First-principles data

Compound  Space group  Case  Theory  Remark  Result
Ti₆C₅F  C2/m, #12  -  r2SCAN meta-GGA  -  real part of the relative permittivity at 633 nm 6.5; imaginary relative permittivity (2nk) at 633 nm 11
Ag₃Te₂  P4mm, #99  -  SevenNet-0 (machine-learned potential)  -  G_Hill 6.16 GPa; Hill-averaged Young's modulus 17.63 GPa; elastic stiffness constant C11 56.63 GPa; elastic stiffness constant C12 33.49 GPa; elastic stiffness constant C13 37.12 GPa; elastic stiffness constant C33 60.31 GPa
bcc Pt  -  -  r2SCAN meta-GGA  -  5d orbital population per Pt atom (occupied states) 8.9; occupied Pt 5d band center relative to the Fermi level -3.08 eV
TlInHfBr₆  P3̄1c, #163  -  r2SCAN+rVV10  -  6s orbital population per Tl atom (occupied states) 2.0; VBM-referenced center of mass of the occupied Tl 6s partial DOS -4.03 eV; 6p orbital population per Tl atom (occupied states) 0.8; 5s orbital population per In atom (occupied states) 1.9; VBM-referenced center of mass of the occupied In 5s partial DOS -2.06 eV; 5p orbital population per In atom (occupied states) 0.8
Zn₂InCl₅  Fd3̄m, #227  (111) surface plane  r2SCAN+rVV10  -  surface ionization energy 6.13 eV
FePd₆Zn₅  C2/m, #12  -  r2SCAN meta-GGA  -  largest spin magnetic moment in an atom-centered sphere 3.34 Bohr magnetons
FeI₃  P6₃/mcm, #193  in the unit cell of RuI₃  rev-vdW-DF2  -  magnetization M 0.25 Bohr magnetons per atom
ThPtSn  F-43m  -  HSE06 + SOC  -  S_undoped(600 K) -13 uV/K; S_undoped(900 K) -15 uV/K
BaCaGe₄S₁₀  P1, #1  -  RS-DDH  -  calculated electronic band gap 1.77 eV
Y₃Ni₂Cu₃  P6̄2m, #189  -  MACE-MPA-0 (machine-learned potential)  -  elastic stiffness constant C44 36.65 GPa; ν_H 0.326; longitudinal sound velocity v_l (polycrystalline) 4.136 km s⁻¹; transverse sound velocity v_t of the polycrystalline aggregate 2.103 km s⁻¹; Debye temperature (elastic) 264.3 K
Li₂SnF₆  P321, #150  under biaxial strain of +2% in the (101̄0) plane, other dimensions fixed  HSE06 hybrid DFT  -  effective mass of electrons 0.75 m_0
SmCu₂In  Fm3̄m, #225  -  r2SCAN meta-GGA  -  elastic shear modulus 39.3 GPa; Young's modulus 103 GPa; Poisson's ratio σ 0.31; density 8.78 g/cm^3; bulk modulus (K) 90.9 GPa; elastic anisotropy (universal index) 0.00
Y3Ag5  P-62m  -  r2SCAN meta-GGA  -  DOS at the Fermi level 0.58 per eV per atom
Na₂SeO₄  Fddd, #70  -  r2SCAN meta-GGA  -  rms displacement of O along the a axis at 298 K 0.133 Å; RMS atomic displacement (O, b axis, 298 K) 0.135 Å; r.m.s. amplitude of thermal vibration of O along the c-axis at T = 298 K 0.126 Å
GaAs₁₋ₓPₓ (x = 0.4375)–In₀.₀₆₂₅Al₀.₄₃₇₅Ga₀.₅As heterointerface, strained to AlAs (001)  -  -  HSE06 + SOC  -  conduction band offset of In₀.₀₆₂₅Al₀.₄₃₇₅Ga₀.₅As with respect to GaAs₀.₅₆₂₅P₀.₄₃₇₅ 0.090 eV; valence band offset of GaAs₀.₅₆₂₅P₀.₄₃₇₅ with respect to In₀.₀₆₂₅Al₀.₄₃₇₅Ga₀.₅As 0.114 eV; calculated E_g(GaAs₀.₅₆₂₅P₀.₄₃₇₅) 1.633 eV; calculated E_g(In₀.₀₆₂₅Al₀.₄₃₇₅Ga₀.₅As) 1.836 eV
CsVMo₂O₈  P3̄, #147  tungsten at the molybdenum position, substitution level 1/6  DFT (PBEsol)  -  calculated max. energy gap near E_F 2.079 eV; calculated highest occupied to lowest unoccupied eigenvalue gap 0.000 eV
Nd2BiO2  I4/mmm  -  r2SCAN meta-GGA  -  EFG V_zz (Bi) -82.4 ×10²¹ V/m²; electric field gradient asymmetry η at the bismuth nucleus 0.00; size of the Bi NMR quadrupolar coupling C_Q 840 MHz; position of the highest-frequency peak in the bismuth NQR spectrum 140 MHz; EFG V_zz (O) 0.87 ×10²¹ V/m²; electric field gradient asymmetry η at the oxygen nucleus 0.00
Ce₂I₃Cl₃  P6̄, #174  -  r2SCAN+U  -  EFG V_zz (I) 11.9 ×10²¹ V/m²; electric field gradient asymmetry η at the iodine nucleus 0.70; size of the I NMR quadrupolar coupling C_Q 198 MHz; position of the highest-frequency peak in the iodine NQR spectrum 55.0 MHz; EFG V_zz (Cl) -6.31 ×10²¹ V/m²; electric field gradient asymmetry η at the chlorine nucleus 0.12
Mg₂Co₁₂P₇  P6̄, #174  -  r2SCAN meta-GGA  -  C11 332 GPa; C12 164 GPa; C13 145 GPa; C33 274 GPa; C44 111 GPa
(HfO₂)₀.₆₇₄(La₂O₃)₀.₁₆₃(SiO₂)₀.₀₉₃(BaO)₀.₀₇ glass  -  -  r2SCAN+rVV10  a learned potential made the glass  c_v (harmonic, 500 K) 0.345 J g⁻¹ K⁻¹; c_v (harmonic, 600 K) 0.356 J g⁻¹ K⁻¹
Sr₂Nb₂O₇  Cmc2₁, #36  -  r2SCAN meta-GGA  -  C11 305 GPa; C12 59.7 GPa; C13 122 GPa; C22 130 GPa; C23 49.8 GPa; C33 190 GPa
Ti₂Si₂O₇  C2/m, #12  neutral titanium vacancy, Ti-rich  r2SCAN+U  -  energy of formation 4.25 eV
CuMnCr₄S₈  F4̄3m, #216  T = 600 K  r2SCAN meta-GGA  -  size of cubic forces relative to harmonic forces in per cent for classical thermal motion 25; four-phonon share of heat-carrying phonon scattering in per cent 10; percentage contribution of tunneling to thermal conductivity 5
BaNi2Rh  R3m  -  r2SCAN meta-GGA  -  ω_p 2.09 eV; RMS Fermi velocity 2.21 ×10⁵ m/s; figure of merit ρ_0λ 31.3 ×10⁻¹⁶ Ω m²; lowest Drude plasma frequency 0.75 eV; ħω_p (max) 2.50 eV; resistivity–mean free path product along the best axis 22.0 ×10⁻¹⁶ Ω m²
CuSe₂Cl  P2₁/c, #14  -  r2SCAN+rVV10  -  average Bader volume of Cu 14.1 Å³; average Bader volume of Se 26.0 Å³; average Bader volume of Cl 27.1 Å³
FeCo₅Ge₃  P6₃/mcm, #193  -  r2SCAN meta-GGA  -  elastic shear modulus 58 GPa; Young's modulus 157 GPa
AgHg2BS4  Pmn21  -  r2SCAN meta-GGA  -  highest LO frequency of the IR-active modes 632 cm^-1
CrPt2Ni  P4/mmm  -  HSE06 hybrid DFT  -  D(E) averaged from about 0.4 eV below to about 0.4 eV above E_F 0.498 states/eV per atom; spin polarisation near the Fermi level 5.98 %; maximum local spin moment 3.429 Bohr magnetons
Ca₃PdPt  P2₁/c, #14  -  r2SCAN meta-GGA  -  Ca 3d PDOS at E_F (states/eV/Ca atom) 0.27; Pd 4d PDOS at E_F (states/eV/Pd atom) 0.075; Pt 5d PDOS at E_F (states/eV/Pt atom) 0.090
ScPSe₃S  P1̄, #2  -  r2SCAN+rVV10  -  EFG V_zz (Sc) -1.78 ×10²¹ V/m²; electric field gradient asymmetry η at the scandium nucleus 0.46; size of the Sc NMR quadrupolar coupling C_Q 9.45 MHz; position of the highest-frequency peak in the scandium NQR spectrum 1.98 MHz; EFG V_zz (P) -1.45 ×10²¹ V/m²; electric field gradient asymmetry η at the phosphorus nucleus 0.24
AgPbOBr  P4/nmm  -  GW (G₀W₀@r2SCAN)  -  calculated smallest direct band-gap energy E_g,dir 1.52 eV; quasiparticle weight at the valence band maximum 0.74; renormalisation factor Z at the conduction-band minimum 0.80
Pd₈In₂Al  Immm, #71  -  r2SCAN meta-GGA  -  Im ε_inter at ħω = 3 eV 9.1; Im ε_inter at ħω = 5 eV 4.8